{"formula": "GdIn₃S₆", "sg": "P2₁/m", "xc": "DFT-r2SCAN", "magnetization [T]": 0.37}
{"formula": "RaCoCm₂S₅", "sg": "I4/mcm", "xc": "r2SCAN shifted to the HSE06 gap", "computed onset–gap separation (E_onset − E_gap) [eV]": 0.33, "direct absorption onset at α = 10 μm⁻¹ [eV]": 2.51, "absorption coefficient at 589 nm from direct transitions [per μm]": 0.022, "theoretical maximum power conversion efficiency of a 0.5 μm thick solar cell from direct absorption [%]": 14.5}
{"formula": "MgCoP", "sg": "P4/nmm", "xc": "r2SCAN with spin–orbit coupling", "MAE/V [MJ/m³]": -1.27, "magnetic anisotropy energy (MAE) [meV per magnetic atom]": -0.33}
{"formula": "Heusler alloy Ru₂TiGe(1 1 0) surface", "xc": "DFT-r2SCAN", "E_vac − EF [eV]": 4.36}
{"formula": "antimony telluroiodide (SbTeI)", "sg": "C2/m", "xc": "r2SCAN+rVV10", "electron effective mass along b [m_0]": 0.19, "effective electron mass at 4° to the ab-plane normal [m_0]": 0.23, "electron effective mass along a direction 4° from [100] [m_0]": 1.2}
{"formula": "La₃Ag₄Al₄", "sg": "Immm", "xc": "DFT-r2SCAN", "heat of formation [eV atom⁻¹]": -0.37}
{"formula": "Sb₂Se₂S", "sg": "R3̄m", "xc": "r2SCAN with spin–orbit coupling", "remark": "The undoped crystal's own electrons and holes change the coefficient by 10 μV/K or more up to 10¹⁸ per cm³ at 300 K, up to 10¹⁹ at 600 K and up to 10²⁰ at 900 K, and the second set's often at heavier doping and lower temperature too. Those values hang on the gap, and on giving electrons and holes the same relaxation time. r2SCAN usually makes a gap too narrow. HSE06 gives these bands a gap of 0.18 eV", "ni(300 K) [cm⁻³]": 3.4e+17, "ni(600 K) [cm⁻³]": 2.5e+18, "ni(900 K) [cm⁻³]": 9.4e+18}
{"formula": "Li2MnSnCl6", "sg": "R3", "xc": "r2SCAN+U", "heat of formation [eV atom⁻¹]": -1.62}
{"formula": "SrCaMgAs₂", "sg": "Cmc2₁", "xc": "r2SCAN+rVV10", "vibrational Helmholtz free energy at 50 K [meV per atom]": 30, "vibrational Helmholtz free energy at 100 K [meV per atom]": 26, "vibrational Helmholtz free energy at 200 K [meV per atom]": 6, "vibrational Helmholtz free energy at 298 K [meV per atom]": -25, "vibrational Helmholtz free energy at 600 K [meV per atom]": -162, "vibrational Helmholtz free energy at 1000 K [meV per atom]": -404}
{"formula": "Pd₃Al", "sg": "I4/mmm", "xc": "DFT-r2SCAN", "density of states within about 0.2 eV of the Fermi energy [states/eV per atom]": 0.426, "average Fermi velocity [10⁵ m/s]": 5.854}
{"formula": "Sc₂C₃N₆", "sg": "C2/m", "xc": "DFT-r2SCAN", "lowest Γ-point phonon frequency excluding acoustic modes (imaginary reported as negative) [cm-1]": 158.0, "orientation-averaged phonon thermal conductivity at 300 K [W/mK]": 10.00, "isotropic average of the lattice thermal conductivity tensor at 300 K in the absence of isotopic disorder [W/mK]": 10.01}
{"formula": "yttrium nitrate (Y(NO₃)₃)", "sg": "P2₁/c", "xc": "DFT-r2SCAN", "V/N [Å³ per atom]": 12.8}
{"formula": "Mg14FeVO16", "sg": "Pmmm", "xc": "r2SCAN+U", "b-axis hole mass mh,b [m_0]": 33, "effective mass of holes in the a direction [m_0]": 41}
{"formula": "sulfur (S)", "sg": "Cmme", "case": "under 4 GPa", "xc": "HSE06+D3", "lowest Γ-point phonon frequency excluding acoustic modes (imaginary reported as negative) [cm-1]": 90.71}
{"formula": "MgFeGe₂O₆", "sg": "C2/c", "xc": "r2SCAN+U, with HSE06's ε∞", "static dielectric constant κ": 8.3}
{"formula": "BaNiUSe3", "sg": "Cmcm", "xc": "r2SCAN+rVV10", "net magnetic moment μ [μ_B/atom]": 0.33}
{"formula": "SrAl₂(112̄0) surface", "sg": "P6/mmm", "case": "6.9 Å slab", "xc": "DFT (LDA)", "density of states within about 0.2 eV of the Fermi energy [states/eV per atom]": 0.880}
{"formula": "Cs6HgBr5", "sg": "C2/m", "xc": "r2SCAN+rVV10", "E_hull [meV per atom]": 111, "E_coh per atom [eV atom⁻¹]": 2.71, "mass per unit volume [g/cm3]": 3.99, "SOC-corrected formation energy [eV atom⁻¹]": -1.652}
{"formula": "Cs₂Rb₂KCuSb₂", "sg": "R3̄m", "xc": "r2SCAN+rVV10 shifted to the HSE06 gap", "real part of the refractive index at 589 nm with the electric field perpendicular to c": 3.18, "refractive index nc at 589 nm": 4.12}
{"formula": "P63/mmc MoSe2(0001) on I-42m Cu2CdGeSe4(001)", "xc": "r2SCAN+rVV10", "work of separation per unit area [J/m2]": 0.335, "shortest interatomic distance across the interface [Å]": 2.53, "interface dipole potential [eV]": -0.272}
{"formula": "Ca7SeCl12", "sg": "R-3", "xc": "r2SCAN+rVV10", "electric field gradient (EFG) Vzz at selenium nuclei [×10²¹ V/m²]": -0.26, "EFG asymmetry parameter η at the Se site": 0.00}
{"formula": "Pd₅Al₃", "sg": "Cmmm", "xc": "DFT-r2SCAN", "Debye temperature ΘD from the average sound velocity [K]": 384.3}
{"formula": "Th₅RuSb₃(0001) surface", "sg": "P6₃/mcm", "xc": "r2SCAN+rVV10", "surface energy γ [J/m2]": 1.35}
{"formula": "CsLaIr₄Si₄", "sg": "P4/mmm", "xc": "DFT-r2SCAN", "net magnetic moment μ [μ_B/atom]": 0.00}